DFT results

compound	symmetry	method	result
Cs<sub>2</sub>RbTlF<sub>4</sub>	#10	r2SCAN	mean Bader charge (Cs) 0.89 e; mean Bader charge (Rb) 0.89 e; mean Bader charge (Tl) 0.82 e; mean Bader charge (F) -0.87 e
Rb2NiBr4Cl2	I4/mmm	r²SCAN+U+rVV10	mean Bader charge (Rb) 0.86 e; mean Bader charge (Ni) 1.00 e; mean Bader charge (Br) -0.40 e; mean Bader charge (Cl) -0.57 e
Tl3V2Br9	P63/mmc	r²SCAN+U+rVV10	mean Bader charge (Tl) 0.75 e; mean Bader charge (V) 1.61 e; mean Bader charge (Br) -0.61 e
La<sub>2</sub>Ag<sub>3</sub>Al<sub>5</sub>	#72	r2SCAN	mean Bader charge (La) 1.47 e; mean Bader charge (Ag) -1.82 e; mean Bader charge (Al) 0.51 e
FeCuSn4	I4/mcm	r2SCAN	mean Bader charge (Fe) -0.05 e; mean Bader charge (Cu) -0.11 e; mean Bader charge (Sn) 0.04 e
V<sub>5</sub>W<sub>5</sub>Si<sub>6</sub>	#8	r2SCAN	mean Bader charge (V) 0.92 e; mean Bader charge (W) 0.08 e; mean Bader charge (Si) -0.84 e
Sc<sub>3</sub>GaAl	#63	r2SCAN	mean Bader charge (Ga) -1.61 e; mean Bader charge (Al) -1.49 e
Y<sub>3</sub>BeCrS<sub>7</sub>	#173	r2SCAN	mean Bader charge (Y) 2.04 e; mean Bader charge (Be) 1.68 e; mean Bader charge (Cr) 1.36 e; mean Bader charge (S) -1.31 e
Fr<sub>4</sub>KCl<sub>5</sub>	#71	r²SCAN+rVV10	mean Bader charge (Fr) 0.86 e; mean Bader charge (K) 0.87 e; mean Bader charge (Cl) -0.86 e
Ti<sub>3</sub>V	#225	r2SCAN	mean Bader charge (Ti) 0.36 e; mean Bader charge (V) -1.08 e
C<sub>8</sub>H<sub>8</sub>Br<sub>2</sub>O<sub>6</sub>	#14	r²SCAN+rVV10	mean Bader charge (C) 0.42 e; mean Bader charge (H) 0.51 e; mean Bader charge (O) -1.24 e; mean Bader charge (Br) -0.03 e
PtCrSbO<sub>6</sub>	#102	r²SCAN+U	mean Bader charge (Pt) 1.73 e; mean Bader charge (Cr) 1.94 e; mean Bader charge (Sb) 3.08 e; mean Bader charge (O) -1.13 e
La<sub>8</sub>RhAg<sub>2</sub>	#12	r2SCAN	mean Bader charge (La) 0.69 e; mean Bader charge (Rh) -2.04 e; mean Bader charge (Ag) -1.73 e
SrZrTaIr2	I-4m2	r2SCAN	mean Bader charge (Sr) 1.35 e; mean Bader charge (Zr) 1.53 e; mean Bader charge (Ta) 1.11 e; mean Bader charge (Ir) -1.99 e
C<sub>6</sub>H<sub>10</sub>Cl<sub>2</sub>Cu<sub>2</sub>N<sub>2</sub>O<sub>2</sub>	#15	r²SCAN+rVV10	mean Bader charge (N) -1.10 e; mean Bader charge (H) 0.12 e; mean Bader charge (Cu) 0.75 e; mean Bader charge (C) 0.55 e; mean Bader charge (O) -1.18 e; mean Bader charge (Cl) -0.69 e
Ta4Nb4Ru	I4/mmm	r2SCAN	mean Bader charge (Ta) 0.23 e; mean Bader charge (Nb) 0.11 e; mean Bader charge (Ru) -1.39 e
Ta<sub>2</sub>Pd<sub>9</sub>Al	#123	r2SCAN	mean Bader charge (Ta) 1.60 e; mean Bader charge (Pd) -0.53 e; mean Bader charge (Al) 1.53 e
Li<sub>8</sub>CdTl<sub>3</sub>	#8	r2SCAN	mean Bader charge (Li) 0.85 e; mean Bader charge (Cd) -1.50 e; mean Bader charge (Tl) -1.76 e
Y7NiS5	Cmcm	r2SCAN	mean Bader charge (Y) 1.58 e; mean Bader charge (Ni) -2.57 e; mean Bader charge (S) -1.70 e
Fe<sub>3</sub>RhIr<sub>3</sub>	#176	r2SCAN	mean Bader charge (Fe) 0.66 e; mean Bader charge (Rh) -0.48 e; mean Bader charge (Ir) -0.50 e
C<sub>11</sub>H<sub>9</sub>ClO<sub>4</sub>	#4	r²SCAN+rVV10	mean Bader charge (C) 0.37 e; mean Bader charge (H) 0.08 e; mean Bader charge (O) -1.15 e; mean Bader charge (Cl) -0.24 e
Sr2Au2Zn	C2/m	r2SCAN	mean Bader charge (Sr) 1.36 e; mean Bader charge (Au) -1.34 e; mean Bader charge (Zn) -0.04 e
K<sub>8</sub>HI<sub>4</sub>Cl<sub>3</sub>	#166	r²SCAN+rVV10	mean Bader charge (K) 0.83 e; mean Bader charge (H) -0.80 e; mean Bader charge (I) -0.81 e; mean Bader charge (Cl) -0.86 e
Eu<sub>2</sub>RuRh<sub>4</sub>B<sub>4</sub>	#69	r2SCAN	mean Bader charge (Eu) 1.41 e; mean Bader charge (Ru) -0.43 e; mean Bader charge (Rh) -0.44 e; mean Bader charge (B) -0.16 e
C<sub>4</sub>H<sub>14</sub>Ga<sub>2</sub>N<sub>2</sub>Se<sub>5</sub>	#15	r²SCAN+rVV10	mean Bader charge (N) -1.14 e; mean Bader charge (H) 0.22 e; mean Bader charge (Ga) 1.07 e; mean Bader charge (C) 0.15 e; mean Bader charge (Se) -0.71 e
ZnSc2(SeO3)4	Pc	r2SCAN	mean Bader charge (Zn) 1.41 e; mean Bader charge (Sc) 2.17 e; mean Bader charge (Se) 2.13 e; mean Bader charge (O) -1.19 e
Sr<sub>3</sub>Ni<sub>2</sub>Ga<sub>3</sub>	#63	r2SCAN	mean Bader charge (Sr) 1.28 e; mean Bader charge (Ni) -0.87 e; mean Bader charge (Ga) -0.69 e
Pd<sub>8</sub>Au<sub>2</sub>Te	#12	r2SCAN	mean Bader charge (Pd) -0.02 e; mean Bader charge (Au) -0.14 e; mean Bader charge (Te) 0.45 e
K<sub>2</sub>TlAgF<sub>6</sub>	#14	r2SCAN	mean Bader charge (K) 0.90 e; mean Bader charge (Tl) 1.87 e; mean Bader charge (Ag) 0.83 e; mean Bader charge (F) -0.75 e
C7H6AgClO3	C2/c, No. 15	r²SCAN+rVV10	mean Bader charge (Ag) 0.61 e; mean Bader charge (H) 0.27 e; mean Bader charge (C) 0.24 e; mean Bader charge (O) -1.23 e; mean Bader charge (Cl) -0.24 e
La8SiBi3Te4	R-3m	r²SCAN+rVV10	mean Bader charge (La) 1.54 e; mean Bader charge (Si) -1.98 e; mean Bader charge (Bi) -1.61 e; mean Bader charge (Te) -1.39 e
WMoTe<sub>2</sub>S<sub>2</sub>	#187	r²SCAN+rVV10	mean Bader charge (W) 1.50 e; mean Bader charge (Mo) 0.60 e; mean Bader charge (Te) -0.28 e; mean Bader charge (S) -0.77 e